Computed values

When orthorhombic NaGaBiSb3 [Pnma, orthorhombic] (temperature: 600, bands: hse06, carriers: electrons, doping: 19) is calculated with AMSET without the carriers' screening of phonons (r2SCAN's bands fitted to HSE06's, with spin-orbit coupling), the share of polar phonons in the pure crystal's scattering of electrons at 600 K is 79 %, the rate at which polar phonons scatter electrons in the pure crystal at 600 K is 38.1 per ps, the conductivity with 10¹⁹ electrons per cm³ at 600 K by AMSET is 184 S/cm and the Seebeck coefficient with 10¹⁹ electrons per cm³ at 600 K by AMSET is -281 μV/K.